Within r2SCAN meta-GGA, the (102) surface of TiCu3 in Pmmn is found to have an E$_{surf}$ of 2.1 J/m^2.
Substitutional scandium on the magnesium site in orthorhombic MgLi$_{2}$Br$_{4}$ in #65 (defect formation energy minimized over growth conditions) was studied in r2SCAN with HSE06 band edges, where its energy of defect formation with the Fermi level at the gap centre equals -0.74 eV.
Within r2SCAN+rVV10, cubic Mo$_{3}$Ga(110) on a cubic BAs(110) substrate is found to have a shortest distance across the interface of 2.21 angstrom and an interface dipole (ID) of -0.84 eV.
CuBS2 in P21 was studied in r2SCAN meta-GGA, where its max. EO coefficient r$_{ij}$ equals 5.35 pm/V, its max. electro-optic FOM (n³r) equals 121 pm/V and its largest electro-optic n³r normalised to the permittivity along the field equals 13.2 pm/V.
Within HSE06+SOC, MoO3 in Cmcm is found to have an intrinsic a-axis conductivity per unit relaxation time (σ$_{a}$/τ) at T = 600 K of 0.00083 ×10¹⁸ per Ω m s, an intrinsic a-axis conductivity per unit relaxation time (σ$_{a}$/τ) at T = 900 K of 0.045 ×10¹⁸ per Ω m s, a ratio of b-axis electrical conductivity to relaxation time at 600 K without doping of 3.3e-07 ×10¹⁸ per Ω m s, a ratio of b-axis electrical conductivity to relaxation time at 900 K without doping of 1.3e-05 ×10¹⁸ per Ω m s, an undoped electrical conductivity over relaxation time along the c axis at 600 K of 0.00069 ×10¹⁸ per Ω m s and an undoped electrical conductivity over relaxation time along the c axis at 900 K of 0.037 ×10¹⁸ per Ω m s.
Holes in Ba3InRhO6 in R-3c was studied in HSE06+SOC, where its (PF/τ)_max (300 K) equals 15 ×10¹⁰ W/(m K² s), its (PF/τ)_max (600 K) equals 19 ×10¹⁰ W/(m K² s) and its (PF/τ)_max (900 K) equals 19 ×10¹⁰ W/(m K² s).
Within r2SCAN meta-GGA, cubic RhVSb in #216 is found to have a position of the reflectivity dip of 740 nm and a R at the reflectance dip of 38 %.
Within HSE06 hybrid DFT, triclinic Co$_{2}$HgKCl$_{8}$ in #2 is found to have a calculated lowest direct bandgap of 0.34 eV and a calculated fundamental gap including spin–orbit effects of 0.25 eV.
N on P's site next to Te on P's site in zinc-blende GaP in F-43m was studied in HSE06 hybrid DFT (remark: shallow levels aren't counted), where its q$_{max}$ (most positive stable charge) equals 1 e.
Within HSE06 hybrid DFT, a (11-20)-oriented rhombohedral Al$_{4}$InP$_{4}$As surface in #160 (7.9 Å thick film) is found to have a calculated bandgap of 2.0 eV.
monoclinic GaTeF in #6 was studied in HSE06 hybrid DFT, where its calculated bandgap equals 2.9 eV.
Within r2SCAN meta-GGA, hexagonal GaCdSm in #189 is found to have a volume-normalised absorption cross-section of a small spherical particle in water over 400–700 nm of 12 μm²/μm³ and a volume-normalised absorption cross-section of a small spherical particle in water over 700–1350 nm of 3.9 μm²/μm³.
rhombohedral U$_{3}$BiTl$_{2}$O$_{12}$ in #166 was studied in r2SCAN shifted to the HSE06 gap, where its calculated excess of the optical onset over the energy gap equals 1.32 eV, its direct absorption edge (α = 10 μm⁻¹) equals 2.10 eV and its ideal solar conversion efficiency of a 0.5 micron thick PV cell without phonon-assisted absorption equals 5.2 %.
GeGaSbSe in P3m1 was studied in BEEF-vdW, where its minimum optical phonon frequency ω$_{min}$ at the Γ point (imaginary modes negative) equals 54.49 1/cm.
Within HSE06 hybrid DFT, TbAsS in Pnma (remark: 4f levels left out) is found to have a calculated bandgap of 0.0 eV.
Within r2SCAN meta-GGA, rhombohedral Rh$_{4}$MgCu$_{2}$S$_{8}$ in #166 is found to have an absolute value of eQV_zz/h at the magnesium nucleus of 8.77 MHz and a highest Mg NQR frequency of 2.63 MHz.
Within r2SCAN's bands fitted to HSE06's (with spin-orbit coupling), In4Te2S in Pnnm (temperature: 300, bands: hse06, carriers: electrons, doping: 19) is found to have a HSE06 band gap of the underlying bands, including spin–orbit coupling of 0.43 eV.
Within r2SCAN meta-GGA, the Zr$_{5}$Pb$_{3}$/β-Ga$_{2}$O$_{3}$(-201) interface is found to have an interface energy E$_{int}$ of -3.81 J/m^2.
rhombohedral NpRb$_{12}$O$_{7}$ in #148 was studied in r2SCAN+rVV10, where its net spin moment equals 0.0 μB/atom.
Within HSE06 hybrid DFT, monoclinic PaHg$_{3}$Se$_{2}$Br$_{6}$ in #12 is found to have a calculated bandgap of 0.7 eV.
tetragonal Ga$_{2}$ZnFeSr in #123 was studied in r2SCAN meta-GGA, where its lightness (L*) equals 78, its CIELAB red-green coordinate a* equals 2, its color parameter b* equals 2 and its chroma (C*$_{ab}$) equals 3.
Pb2In3PaTe6 in C2/m was studied in r2SCAN+rVV10 shifted to the HSE06 gap, where its calculated excess of the optical onset over the energy gap equals 0.49 eV, its direct absorption edge (α = 10 μm⁻¹) equals 1.65 eV, its direct absorption coefficient at 589 nm equals 24 per μm and its ideal solar conversion efficiency of a 0.5 micron thick PV cell without phonon-assisted absorption equals 19.4 %.
Holes in the valence band of orthorhombic Pr$_{2}$NCl$_{3}$ in #72 was studied in r2SCAN+SOC, where its thermopower at 600 K for a doping level of 1e+18 cm⁻³ equals 790 μV K⁻¹, its thermopower at 600 K for a doping level of 1e+19 cm⁻³ equals 592 μV K⁻¹, its thermopower at 600 K for a doping level of 1e+20 cm⁻³ equals 394 μV K⁻¹ and its thermopower at 600 K for a doping level of 1e+21 cm⁻³ equals 196 μV K⁻¹.
triclinic Rb$_{2}$SbBrCl$_{6}$ in #2 was studied in r2SCAN+SOC, where its r2SCAN band gap with spin-orbit coupling equals 0.91 eV.
Within r2SCAN meta-GGA, La2PtZnIn in P2_1/m is found to have a DOS at E$_{F}$ with SOC of 0.55 per eV per atom.
K2NiF4-type ZrBa$_{2}$S$_{4}$ was studied in r2SCAN+rVV10, where its m* of holes parallel to the (001) plane equals 1.7 m₀ and its hole eff. mass (c direction) equals 0.56 m₀.
Within DFT (PBEsol), PbSnSSe in Cm is found to have a minimum optical phonon frequency ω$_{min}$ at the Γ point (imaginary modes negative) of 33.22 1/cm.
Within r2SCAN meta-GGA, LaY3Au4 in R-3m is found to have a number of 5d electrons per lanthanum atom in filled states of 2.4, an occupied La 5d band center relative to the Fermi level of -2.32 eV, a number of 4f electrons per lanthanum atom in filled states of 0.2, an occupied La 4f band center relative to the Fermi level of -2.19 eV, a number of 4d electrons per yttrium atom in filled states of 2.1 and an occupied Y 4d band center relative to the Fermi level of -2.61 eV.
tetragonal Re$_{5}$V$_{3}$ in #123 was studied in AM05, where its N(E) within ~0.2 eV of E$_{F}$ equals 0.794 states/eV per atom.
In2Al4P3Sb3 in P3m1 (-2% biaxial strain in the (11-20) plane) was studied in DFT (PBEsol), where its volume equals 26 Å3/atom.
Within r2SCAN meta-GGA, trigonal Cu$_{2}$YP$_{2}$ in #164 is found to have an average Bader charge of Y of 1.78 e, an average Bader charge of Cu of 0.27 e and an average Bader charge of P of -1.16 e.
tetragonal CuNi$_{2}$Pt$_{4}$Co in #99 was studied in EAM (force field), where its elastic constant C$_{44}$ equals 88.35 GPa, its Voigt-Reuss-Hill Poisson ratio ν$_{VRH}$ equals 0.375, its longitudinal wave velocity of the polycrystalline aggregate equals 4.190 km s⁻¹, its shear sound speed (polycrystalline) equals 1.873 km s⁻¹ and its Debye temperature derived from elastic moduli equals 269.4 K.